DFT results

Q: What does r2SCAN+rVV10 give for orthorhombic Sr2CaP2 in Cmc21 (T/K = 300)?
A: The median mean free path of heat-carrying phonons is 41 nm, the median group velocity of heat-carrying phonons is 2.5 km/s and the median lifetime of the phonons responsible for heat conduction is 13 ps.